{"compound": "Gd3ScO6", "space_group": "P2_1/c", "method": "DFT-r2SCAN", "unit cell volume (20 atoms) [Å³]": 273.0, "volume per atom [Å³]": 13.65}
{"compound": "h-W2N3", "method": "rVV10", "unit cell volume [Å³]": 115.2, "number of formula units Z": 2}
{"compound": "ZrS2", "space_group": "Pca21", "method": "DFT-PBEsol", "unit cell volume [Å³]": 233.1, "number of atoms in the cell": 12}
{"compound": "Mo3ReS8", "space_group": "P-6m2", "method": "PBE+D3(BJ)", "unit cell volume [Å³]": 205.4, "number of formula units Z": 1}
{"compound": "LiHgInPb", "space_group": "P2/m", "method": "DFT-r2SCAN", "unit cell volume [Å³]": 98.04, "number of formula units Z": 1}
{"compound": "CoRe2O8", "space_group": "P-3m1", "method": "rev-vdW-DF2", "unit cell volume (Z = 1) [Å³]": 170.7}
{"compound": "Ba4CaZn", "space_group": "P4/mmm", "method": "PET-OMat-S (machine-learned potential)", "unit cell volume (6 atoms) [Å³]": 302.0}
{"compound": "Ba4GeP4", "space_group": "P-43n", "method": "r²SCAN+rVV10", "unit cell volume [Å³]": 2246, "number of atoms in the cell": 72}